Computed values

Ba₃Sc₂O₅F₂ in I4/mmm, tetragonal by r²SCAN shifted to the HSE06 gap => refractive index at long wavelengths 1.87, electronic permittivity 3.50, refractive index at 589 nm 1.90, birefringence at long wavelengths 0.021, birefringence at 589 nm 0.024, Abbe number 41
SrCaAu2Zn in Imm2, +1% uniaxial strain along [001] by HSE06 => lowest optical phonon at the zone centre (negative if imaginary) 54.71 cm⁻¹
Sr₅In₃ in I4/mcm, tetragonal by r²SCAN => nearest neighbours (In–In) 2.82 Å, nearest neighbours (Sr–In) 3.53 Å
Ni₂CrSe₄ in Imma, orthorhombic by r²SCAN => states at the Fermi level per eV per atom of its element (Ni 3d) 0.59, states at the Fermi level per eV per atom of its element (Cr 3d) 0.24, states at the Fermi level per eV per atom of its element (Se 4p) 0.30
Mn₄Co₈Sn₃Si in R3̄m, rhombohedral by PBEsol+DMFT => calculated band gap 0.00 eV
EuGe2-type calcium disilicide, CB electrons by r²SCAN+SOC (remark: The undoped crystal's own electrons and holes change the coefficient by 10 μV/K or more up to 10²¹ per cm³ at 300 K, up to 10²¹ at 600 K and up to 10²¹ at 900 K, and the second set's often at heavier doping and lower temperature too. Those values hang on the overlap, and on giving electrons and holes the same relaxation time. r2SCAN can close a real gap) => Seebeck coefficient at 900 K (doping 1e+18 per cm³) -31 μV/K, Seebeck coefficient at 900 K (doping 1e+19 per cm³) -31 μV/K, Seebeck coefficient at 900 K (doping 1e+20 per cm³) -32 μV/K, Seebeck coefficient at 900 K (doping 1e+21 per cm³) -34 μV/K
MgZrPtAg in F-43m by r²SCAN => interband ε2 (0.5 eV) 60, interband ε2 (0.75 eV) 34, interband ε2 (1 eV) 31, interband ε2 (1.25 eV) 19, interband ε2 (1.5 eV) 14, interband ε2 (2 eV) 14
Cs5AuP2 in P63/mmc by r²SCAN+rVV10 => volume 39.4 Å³/atom
La₂Pt₃Zn₄In in P4̄m2, tetragonal by r²SCAN => formation energy -0.79 eV/atom
BaRhCd in Pnma, orthorhombic by phonons alone in r²SCAN, at 300 K => mean free path of electrons at 300 K in r2SCAN 7.0 nm
strontium magnesium tantalate (Sr₃MgTa₂O₉) in P3̄m1, trigonal by HSE06 => calculated band gap 4.87 eV
CrFe2Pt in I4/mmm by r²SCAN => states at the Fermi level per eV per atom of its element (Cr 3d) 0.45, states at the Fermi level per eV per atom of its element (Fe 3d) 0.54, states at the Fermi level per eV per atom of its element (Pt 5d) 0.14
In₂Al₂Te₃S₃ in Cm, monoclinic by r²SCAN+D3(BJ) => electron effective mass 0.61 m_e
CaBi2O4 in C2/m, (001) surface by r²SCAN+rVV10 => surface ionization energy 5.83 eV
C₁₈H₁₉NO in P1̄, triclinic by r²SCAN+rVV10 => mean Bader basin volume (C) 10.2 Å³, mean Bader basin volume (H) 6.8 Å³, mean Bader basin volume (O) 15.8 Å³, mean Bader basin volume (N) 13.0 Å³
LiCu₂As₂ in C2/m, monoclinic by r²SCAN => volume 16.4 Å³/atom
monolayer PtS2 on Pd(111) by r²SCAN+rVV10 => unrelaxed work of separation 1.725 J/m², spacing 2.119 Å, work function of the contact 5.386 eV, change of vacuum level on adding the sheet 0.045 eV
Pb₂SnS₂Se in P3m1, trigonal by PBEsol => lattice constant a 4.179 Å, lattice constant c 10.25 Å, density 7.240 g/cm³, mean distance to the nearest neighbour 2.927 Å
Hf3C2N in Immm by r²SCAN => resistivity at 300 K (a) 11 μΩ cm, resistivity at 300 K (b) 10 μΩ cm, resistivity at 300 K (c) 12 μΩ cm
Cs₆K₃AlSb₄ in P6₃/mmc, hexagonal by HSE06 => electronic permittivity 5.90, refractive index 2.43, birefringence 0.258, reflectance below the gap 0.174, electronic polarisability 88.1 Å³ per formula unit
AgBiFe₂O₆(O₂) in P1, triclinic, (1̄12) slab, terminated by Bi over O, from the bulk band edges by r²SCAN => surface electron affinity 4.82 eV
ordered In₀.₂₅Al₀.₇₅N in Cm, monoclinic, N vacancy, 2a site (0.42, 0, 0.73), in equilibrium with the host's decomposition products by r²SCAN with HSE06 band edges (remark: further charges may be stable) => formation energy with Fermi level at valence band top (charge +3) -0.16 eV, formation energy with Fermi level at valence band top (charge +2) -0.45 eV, formation energy with Fermi level at valence band top (charge +1) -0.32 eV, formation energy with Fermi level at valence band top (charge 0) 3.14 eV
K₂Mn(SO₄)₂·2H₂O in P1̄, triclinic by r²SCAN+U => rms displacement at 298 K (K, a) 0.131 Å, rms displacement at 298 K (K, b) 0.147 Å, rms displacement at 298 K (K, c) 0.158 Å, rms displacement at 298 K (Mn, a) 0.111 Å, rms displacement at 298 K (Mn, b) 0.110 Å, rms displacement at 298 K (Mn, c) 0.108 Å
Th₃Pt₄ in R3̄, rhombohedral by r²SCAN => elastic constant (C15) -5.2 GPa